Simulation summary

Task: estimate the r2SCAN with spin–orbit coupling result for RbGe3TaO9 in #188.
Answer: spin-orbit-induced spin splitting in the valence band 0.00 meV and conduction-band spin splitting 0.00 meV

Task: estimate the r2SCAN+U+rVV10 result for MnTl2Br4Cl in #123.
Answer: resistivity × MFP, worst axis 91.3 ×10⁻¹⁶ Ω m² and charge-current spin polarization P_j 100 %

Q: What does the study of a defect (r2SCAN+rVV10, against HSE06's band edges) give for an As substitutional on Se (As_Se) in ordered Sb2Se2.25S0.75 in #2?
A: The defect formation energy at mid-gap under the most favorable growth conditions is 0.60 eV.

Task: estimate the HSE06@PBE result for Hf3SrBa2O9 in #123 (at 3 GPa).
Answer: computed energy band gap 5.4 eV

Q: What does HSE give for C8H5FO4 in #11?
A: The computed energy band gap is 4.1 eV.

Task: estimate the r²SCAN result for In3Pd2NiY3 in #189.
Answer: minimum Ni–In interatomic distance 2.67 Å, minimum Pd–In interatomic distance 2.93 Å and minimum Y–Pd interatomic distance 2.98 Å

Q: What does LDA give for C4Cl6 in #12 (at 6 GPa) (remark: doubtful)?
A: The electron effective mass is 1.03 m0.

Q: What does r²SCAN give for NbTiBiO6 in #1?
A: The electron effective mass is 1.60 m0.